First-principles data

Calculations on Sc2Mo (C2/m, #12) with r²SCAN yield a states at the Fermi level of 0.82 per eV per atom.
With r²SCAN+rVV10, we obtain for cubic TaN(100) with a B20 PdGa(100) overlayer a work of separation of 1.67 J/m², a shortest distance across of 2.33 Å and a contact potential of 1.41 eV.
Calculations on Gd2CuO4 (I4/mmm) with GGA-PBEsol yield a net moment of 2.00 μB/atom.
With LDA, we obtain for ReGaSi (P4/nmm, #129) (remark: doubtful: the gap is so narrow that the bands may be crossed or inverted) a calculated band gap of 0.14 eV.
With r²SCAN with HSE06 band edges, we obtain for a phosphorus-for-silicon substitution (P_Si) in BeZnSi2As4 (I-4, #82) (2d position, fractional coordinates 0, 0.5, 0.75) a zero phonon line (hole capture at charge 0) of 1.35 eV, a relaxation energy (hole capture at charge 0) of 0.19 eV, a mean phonon energy (hole capture at charge 0) of 29 meV, a lower bound on the Huang Rhys factor (hole capture at charge 0) of 6.6, a classical barrier to nonradiative capture (hole capture at charge 0) of 1.72 eV and an emission peak if radiative (hole capture at charge 0) of 1.16 eV.
With r²SCAN, we obtain for Zn4SeTe3 (P4/mmm) an energy of formation of -0.28 eV/atom.
With r²SCAN+U, we obtain for double perovskite Sr2CoUO6 an elastic constant (C11) of 198 GPa, an elastic constant (C12) of 93.1 GPa, an elastic constant (C13) of 100 GPa, an elastic constant (C22) of 181 GPa, an elastic constant (C23) of 92.7 GPa and an elastic constant (C33) of 188 GPa.
Calculations on a CH/TiNBr van der Waals heterostructure with HSE06 with r²SCAN's spin-orbit shift (remark: unreliable, as it has next to no gap) yield a calculated lower sheet's gap of 1.60 eV and a calculated upper sheet's gap of 4.32 eV.
With r²SCAN+U, we obtain for C16H12N4O22Rb2U (P-1) an energy above hull of 136 meV/atom and a density of 2.55 g/cm³.
Calculations on Rb4IBr2Cl (Imma) with r²SCAN+rVV10 yield a field gradient Vzz (I) of -1.77 ×10²¹ V/m², a field gradient's asymmetry (I) of 0.29, a quadrupole coupling size (I) of 29.5 MHz, a highest NQR line (I) of 8.70 MHz, a field gradient Vzz (Cl) of 0.57 ×10²¹ V/m² and a field gradient's asymmetry (Cl) of 0.28.
With GGA-PBEsol, we obtain for Gd3NiAg2 (P4/mmm) a lowest optical phonon at the zone centre (negative if imaginary) of 42.71 cm⁻¹.
Calculations on MgGaAl2 (P4/mmm, #123) with r²SCAN yield an electrons per atom (filled shells, Ga 4s) of 1.3, a band centre from the Fermi level (filled shells, Ga 4s) of -6.16 eV, an electrons per atom (filled shells, Ga 4p) of 2.5, a band centre from the Fermi level (filled shells, Ga 4p) of -3.76 eV, an electrons per atom (filled shells, Al 3p) of 2.3 and a band centre from the Fermi level (filled shells, Al 3p) of -4.08 eV.
With r²SCAN+U+rVV10 shifted to the HSE06 gap, we obtain for CrBr2 (C2/m, #12) a refractive index at 589 nm (at 42° from a) of 1.88, a refractive index at 589 nm (at 46° from c) of 2.01 and a refractive index at 589 nm (at 3° from b) of 2.06.
Calculations on La2Ni2Ir (Immm, #71) with r²SCAN yield a shear modulus of 15.6 GPa, a Young's modulus of 44.6 GPa, a Poisson ratio of 0.43, a density of 9.91 g/cm³, a hydrostatic bulk modulus of 98.5 GPa and a universal anisotropy index of 12.
Calculations on Ti3O3N2 (Cmcm, #63) with HSE yield a calculated band gap of 2.73 eV.
Calculations on Pd6AuCu (P4/mmm, #123) (-1.2% uniaxial deformation along [001]) with EAM (force field) yield an energy relative to the unstrained cell of 0.462 meV/atom and a uniaxial stress, positive in tension of -0.825 GPa.
Calculations on spinel MgSc2Te4 with r²SCAN yield a Frohlich coupling (hole) of 0.81 and a Frohlich coupling (electron) of 0.72.
With r²SCAN+rVV10, we obtain for C4H20B20Te4 (P-1, #2) an electron mass (at 11° from [110]) of 1.2 m_e, an electron mass (at 20° from [1−1−1]) of 1.8 m_e and an electron mass (at 21° from [1−11]) of 3.3 m_e.
Calculations on MgYScHfO6 (R3, #146) with GGA-PBEsol yield an elastic constant C44 of 73.31 GPa, a highest zone-centre vibration of the computed cell of 660.5 cm⁻¹, an energy of mixing from MgY2HfO6 and MgSc2HfO6 in the R3 structure of 15.54 meV/atom, a Poisson's ratio (Hill average) of 0.295, a longitudinal speed of sound in a polycrystal of 6.452 km/s and a transverse speed of sound in a polycrystal of 3.481 km/s.
Calculations on TiPdGe (Pnma) with r²SCAN yield an elastic Debye temperature of 408.1 K.
With r²SCAN+rVV10, we obtain for PdSe2I6 (P-1, #2) a cohesive energy of 2.14 eV/atom, a density of 5.25 g/cm³ and a formation energy with spin-orbit coupling of -0.078 eV/atom.
With r²SCAN, we obtain for Ba6ZnGa3 (P2_1/m, #11) a states at the Fermi level per eV per atom of its element (Ba 5d) of 0.66, a states at the Fermi level per eV per atom of its element (Zn 3d) of 0.005, a states at the Fermi level per eV per atom of its element (Ga 4s) of 0.032 and a states at the Fermi level per eV per atom of its element (Ga 4p) of 0.49.
With r²SCAN, we obtain for C14 Laves phase ZrFe2 a mean Bader basin volume (Zr) of 14.6 Å³ and a mean Bader basin volume (Fe) of 15.2 Å³.
Calculations on Sr2YHfO6 (P2_1/c, #14) with r²SCAN yield a field gradient Vzz (Hf) of 4.06 ×10²¹ V/m², a field gradient's asymmetry (Hf) of 0.27, a quadrupole coupling size (Hf) of 331 MHz and a highest NQR line (Hf) of 70.3 MHz.